Calculated properties

## Ba5Rh2Au2 (Cmce)
r²SCAN results
energy above hull: 36 meV/atom
cohesive energy: 3.54 eV/atom
states at Fermi level: 0.70 per eV per atom
unenhanced Sommerfeld coefficient: 14.76 mJ/(mol K²)
density: 7.23 g/cm³
formation energy with spin-orbit coupling: -0.432 eV/atom

## Pt2NiCu3, (001) film, about 11 Å thick (on the ordered crystal's own axes), with Ru for the outermost Cu
PBEsol+DMFT results
electronic heat capacity coefficient γ: 31.026 mJ/(mol K²)